Task: estimate the r2SCAN + spin-orbit coupling result for ZnMnSe2O8 [I-4m2, tetragonal].
Answer: E_MAE 0.012 meV per magnetic atom

Task: estimate the r2SCAN result for PtNi4Y2Ge3 [P-4m2, tetragonal].
Answer: resistivity × MFP, worst axis 21.4 ×10⁻¹⁶ Ω m²

Q: What does r2SCAN+rVV10 give for alpha-TiNI [Pmmn]?
A: The density of states at the Fermi energy including spin-orbit interaction is 0.004 per eV per atom.

Q: What does r2SCAN give for CsNaMoO4·2H2O [P212121, orthorhombic]?
A: The electron DOS effective mass is 9.0 m₀, the effective density of states for electrons at T = 300 K is 6.7e+20 per cm³, the CB1–CB2 separation is 0.00 eV, the effective mass (holes) is 21 m₀, the hole density-of-states effective mass is 16 m₀ and the valence-band effective DOS at 300 K is 1.5e+21 per cm³.

Task: estimate the r2SCAN with HSE06 band edges result for Zr_Y in YF3 [P63/m, hexagonal] (Δμ at the growth limit of lowest defect ΔHf).
Answer: formation energy E_f of the defect with charge +1 for a Fermi level at the top of the valence band -6.52 eV, formation energy E_f of the defect with charge 0 for a Fermi level at the top of the valence band 1.11 eV, formation energy E_f of the defect with charge -1 for a Fermi level at the top of the valence band 10.28 eV, formation energy E_f of the defect with charge -2 for a Fermi level at the top of the valence band 19.82 eV and formation energy E_f of the defect with charge -3 for a Fermi level at the top of the valence band 29.78 eV

Task: estimate the PET-OMAD-S (machine-learned potential) result for Al2Ga5P4As3 [R3m, rhombohedral].
Answer: incompressibility 73 GPa

Q: What does HSE06 give for the (La_Zr–Sc_Hf) defect complex in ZrHfO4 [Pc, monoclinic] (ordered alloy) (remark: the host may rearrange around La_Zr–Sc_Hf(+1))?
A: The trap level Et − Ev (+/0) is 0.66 eV and the trap depth Ec − Et (+/0) is 4.92 eV.

Q: What does r2SCAN give for WCa3O6 [R-3, rhombohedral]?
A: The W–O nearest-neighbor distance is 1.93 Å and the Ca–O nearest-neighbor distance is 2.29 Å.

Task: estimate the r2SCAN+U+rVV10 result for V3Br7Cl [P3m1, trigonal].
Answer: ⟨q_Bader⟩(V) 1.55 e, ⟨q_Bader⟩(Br) -0.57 e and ⟨q_Bader⟩(Cl) -0.68 e

Q: What does HSE06 give for F-43m ZnS(110) on I-42d CuGaS2(110)?
A: The VBO (film − the substrate) is -0.95 eV.

Task: estimate the r2SCAN result for SrLi2O2 [Pnma, orthorhombic].
Answer: incompressibility 87 GPa

Task: estimate the r2SCAN+U result for Ba4Cu2Sc2O9 [Fmmm].
Answer: incompressibility 102 GPa

Q: What does HSE06+D3 give for BS [P-3m1, trigonal]?
A: The unit cell dimension a is 3.027 Å, the lattice parameter c is 7.035 Å, the crystal density is 2.550 g/cm^3 and the average distance from each atom to its closest neighbor is 1.817 Å.

Q: What does r2SCAN give for the (110) surface plane of IrCoB4 [Pmm2, orthorhombic]?
A: The γ_surf is 1.2 J/m^2.

Task: estimate the PBEsol result for MgHg3Te4 [P-43m].
Answer: lowest zone-center optical phonon frequency (negative if imaginary) 17.77 1/cm, isotropic average of the lattice thermal conductivity tensor at 300 K 1.186 W/mK and isotopically pure lattice thermal conductivity κ_pure at 300 K, averaged over x, y and z 1.189 W/mK

Q: What does r2SCAN+rVV10 give for MgSiN2(100) with an Ag(111) overlayer (remark: this method failed its lab check)?
A: The reversible work per unit area to separate the interface into two free surfaces is 1.32 J/m^2, the metal–substrate work of adhesion Wa (not exceeding 2σ_metal) is 1.32 J/m^2 and the Young–Dupré contact angle is 86 degrees.